First-principles data

NbRhSi in Pnma, hole carriers; HSE06 + SOC; (PF/τ)_max (300 K): 0.77 ×10¹⁰ W/(m K² s); (PF/τ)_max (600 K): 1.6 ×10¹⁰ W/(m K² s); (PF/τ)_max (900 K): 2.9 ×10¹⁰ W/(m K² s)
BaSr2Sn6 in P6/mmm; r²SCAN; g(E_F): 0.42 per eV per atom
Ima2 Sr2In2O5(100) on F-43m InP(100); r2SCAN+rVV10; minimum interfacial distance: 2.02 Å
orthorhombic CaVO₃; r²SCAN; ρ_calc: 4.33 g/cm³; energy relative to competing phases: -15 meV atom⁻¹; atomization energy per atom: 6.08 eV/atom; DOS at E_F: 0.31 per eV per atom [measured: density 4.291 g/cm³ (perovskite type, X-ray cell volume)]